InGa₃PAs₃ [P3m1, No. 156] | PET-OMAD-S (machine-learned potential) | volume of the unit cell 187.2 Å³ | number of atoms in the cell 8
Mg₃Sc₄Ru [P4/mmm, No. 123] | SOGGA11 | cell volume V (8 atoms) 185.4 Å³